r2SCAN+U predicts that orthorhombic Mn(PF6)F [Imma, #74] has a formation energy of -2.85 eV per atom.